DFT results

Crystal  Symmetry  Functional  Result
NaSrP  P-62m  DD-RSH-CAM with spin-orbit coupling  calculated bandgap difference (lowest direct − fundamental, DD-RSH-CAM) 0.00 eV
Sc$_2$PtMgO$_6$  R-3, No. 148  r²SCAN  mean on-site force constant Φ$_{ii}$ of Mg 168 N/m; mean on-site force constant Φ$_{ii}$ of Pt 689 N/m; mean on-site force constant Φ$_{ii}$ of Sc 252 N/m; mean on-site force constant Φ$_{ii}$ of O 224 N/m